First-principles data

- Sr<sub>2</sub>ZnO<sub>2</sub>I<sub>2</sub> [C2/m]: DFT (PBEsol) cell volume 336.4 Å³, number of atoms in the cell 14, volume per atom 24.03 Å³
- Ca<sub>2</sub>MgY<sub>3</sub>Te<sub>3</sub>Se<sub>3</sub> [Cm]: DFT (PBEsol) volume of the unit cell (Z = 2) 619.4 Å³
- LiRh<sub>2</sub>In [Fm-3m]: r2SCAN+SOC conventional cell volume (16 atoms) 236.0 Å³
- SiO2 [Pna21]: BKS (force field) (remark: doubtful: it relaxed to a cell whose proportions differ from the given one's by over 8%) volume of the unit cell 178.6 Å³, number of atoms in the cell 12, volume per atom 14.88 Å³
- KZnBi [P4/nmm]: DFT (PBEsol) volume of the unit cell 179.7 Å³, number of formula units Z 2
- MnZr<sub>4</sub>S<sub>8</sub> [F-43m]: DFT (r2SCAN) volume of the unit cell (Z = 4) 1172 Å³
- SnGe [P3m1]: GFN1-xTB (tight binding) unit-cell volume 228.1 Å³, number of formula units Z 4, volume per atom 28.52 Å³
- CIF3 [Cmc21]: SevenNet-l3i5+D3(BJ) (machine-learned potential) unit cell volume (20 atoms) 409.0 Å³
- Sn3Ge3P7N [P-6]: MACE-MPA-0 (machine-learned potential) unit cell volume (14 atoms) 374.7 Å³
- K<sub>2</sub>SCl<sub>4</sub>Br<sub>2</sub> [I4/mmm]: DFT (r2SCAN) unit-cell volume 491.9 Å³, number of formula units Z 2, volume per atom 27.33 Å³
- Y<sub>3</sub>TiO [Pm-3m]: LAK unit cell volume 117.4 Å³, number of formula units Z 1
- CaTiO3 [R3m]: DFT-LDA unit-cell volume (hexagonal axes) 167.7 Å³, number of formula units Z 3, volume per atom 11.18 Å³
- rock-salt VC [Fm-3m]: GFN1-xTB (tight binding) unit cell volume 70.35 Å³, number of formula units Z 4
- Cs2Te2 [Pbam]: DFT (r2SCAN) unit cell volume (8 atoms) 367.4 Å³
- SrW<sub>2</sub>O<sub>6</sub> [C2/m]: DFT (PBEsol) volume of the unit cell 249.4 Å³, number of formula units Z 2
- ScAgGa [Imm2]: SOGGA unit cell volume 214.1 Å³, number of formula units Z 4
- CuAu-ordered GaInSb<sub>2</sub>: PBE+D3(BJ) conventional cell volume 126.5 Å³, number of formula units Z 1, volume per atom 31.63 Å³
- LaScOs [P4/nmm]: PET-MAD-S 1.6 (machine-learned potential) (remark: doubtful: it relaxed to a cell whose proportions differ from the given one's by over 8%) cell volume V 137.6 Å³, number of formula units Z 2, volume per atom 22.93 Å³
- PdCu<sub>8</sub> [I4/mmm]: DFT (r2SCAN) conventional cell volume (18 atoms) 214.2 Å³, volume per atom 11.90 Å³
- antiperovskite Y<sub>3</sub>InC: DFT (PBE) cell volume V (Z = 1) 119.2 Å³, volume per atom 23.84 Å³
- hexagonal lanthanum bromide [P6<sub>3</sub>/m]: DFT (r2SCAN) cell volume V 254.0 Å³, number of atoms in the cell 8
- Sr<sub>2</sub>RhNbO<sub>6</sub> [Fm-3m]: DFT (r2SCAN) volume of the conventional unit cell 502.4 Å³, number of formula units Z 4
- NaNbO3 [R3c]: r2SCAN+rVV10 unit cell volume (hexagonal axes) 355.2 Å³, number of formula units Z 6, volume per atom 11.84 Å³
- C<sub>14</sub>H<sub>10</sub>Br<sub>4</sub>FeS<sub>9</sub> [P-1]: PET-OMat-S+D3(BJ) (machine-learned potential) cell volume (76 atoms) 1198 Å³
- ZrRuAu<sub>2</sub> [P4/mmm]: DFT (r2SCAN) unit cell volume 67.56 Å³, number of formula units Z 1
- Ta3Nb3CN5 [Cm]: DFT (PBE) cell volume V (Z = 2) 260.8 Å³
- V<sub>6</sub>WMn [Cmmm]: PET-OMat-S (machine-learned potential) cell volume (Z = 2) 214.0 Å³
- Be<sub>8</sub>Ge<sub>7</sub>AsP<sub>16</sub> [P-4]: r2SCANh unit cell volume 557.4 Å³, number of formula units Z 1
- AuAgIn [F-43m]: PET-OMat-S (machine-learned potential) volume of the unit cell (Z = 4) 277.2 Å³
- Nb<sub>2</sub>BN [Cmcm]: DFT (r2SCAN) conventional cell volume (Z = 4) 176.6 Å³
- YbBi<sub>2</sub>O<sub>4</sub>Br [P4/mmm]: DFT (r2SCAN) unit cell volume (8 atoms) 137.2 Å³
- tetragonal Ruddlesden-Popper Sr<sub>3</sub>Hf<sub>2</sub>O<sub>7</sub>: PET-OMat-S (machine-learned potential) unit-cell volume (24 atoms) 358.5 Å³, volume per atom 14.94 Å³